Calculated properties

Task: estimate the PET-OMAD-S (machine-learned potential) result for tetragonal WSi$_{2}$C$_{3}$ (space group I$\bar{4}$m2).
Answer: formation enthalpy 0.2 eV/atom

Q: What does DFT-r2SCAN give for orthorhombic SiZrO$_{4}$ (space group Pmmn) (remark: doubtful: it includes the strain energy of another functional's geometry)?
A: The formation enthalpy is -2.8 eV/atom.
As measured, SiZrO4 (phase not stated) has a formation enthalpy of -2033.4 kJ/mol (298 K).